{"formula": "SrTaF7", "sg": "P21/m", "xc": "DFT-HSE06", "computed band gap [eV]": 7.89}
{"formula": "Zn2SiO5", "sg": "Imm2", "xc": "DFT-r2SCAN", "elastic constant (C11) [GPa]": 140, "elastic constant (C12) [GPa]": 99.8, "elastic constant (C13) [GPa]": 64.4, "elastic constant (C22) [GPa]": 198, "elastic constant (C23) [GPa]": 64.3, "elastic constant (C33) [GPa]": 132}